Computed values

Task: estimate the r2SCAN result for TaMgSr2O6 (space group No. 225).
Answer: magnetisation 0.091 T and spin polarisation at Fermi level -92 %

Task: estimate the r2SCAN result for SrSc2In2 (space group P4/mbm).
Answer: magnetisation 0.073 T and spin polarisation at Fermi level 29 %

Task: estimate the r2SCAN result for CuNi3Zr4 (space group No. 25).
Answer: magnetisation 0.032 T and spin polarisation at Fermi level 9 %

Q: What does r2SCAN give for Co21W2B6 (space group No. 225)?
A: The magnetisation is 1.02 T and the spin polarisation at Fermi level is -43 %.

Task: estimate the r2SCAN result for Ni6SrP2 (space group No. 65).
Answer: magnetisation 0.17 T and spin polarisation at Fermi level -7 %

Q: What does r2SCAN+U give for RbCoSe2O8 (space group No. 2)?
A: The magnetisation is 0.25 T.

Task: estimate the r2SCAN+rVV10 result for La5Ge2Sb2 (space group No. 64).
Answer: magnetisation 0.030 T and spin polarisation at Fermi level 29 %

Q: What does r2SCAN+rVV10 give for PuMgBa2S5 (space group No. 36)?
A: The magnetisation is 0.20 T.

Q: What does r2SCAN give for Ga2AgBa6 (space group No. 71)?
A: The magnetisation is 0.039 T and the spin polarisation at Fermi level is 2 %.

Q: What does r2SCAN+rVV10 give for EuKBr3 (space group No. 148)?
A: The magnetisation is 0.43 T.

Task: estimate the r2SCAN result for CuPt6Fe3 (space group No. 11).
Answer: magnetisation 0.97 T and spin polarisation at Fermi level -38 %

Q: What does r2SCAN give for Ga2Fe7Sc3 (space group No. 166)?
A: The magnetisation is 0.86 T and the spin polarisation at Fermi level is -26 %.

Q: What does r2SCAN give for Ru3FeLa2 (space group No. 166)?
A: The magnetisation is 0.42 T and the spin polarisation at Fermi level is -20 %.

Q: What does r2SCAN give for Cu2PS4 (space group No. 121)?
A: The magnetisation is 0.073 T and the spin polarisation at Fermi level is -64 %.

Task: estimate the r2SCAN result for CuCrTi2 (space group No. 123).
Answer: magnetisation 0.18 T and spin polarisation at Fermi level -24 %

Task: estimate the r2SCAN result for Tl3MnCr3Se8 (space group R-3m).
Answer: magnetisation 0.38 T and spin polarisation at Fermi level 71 %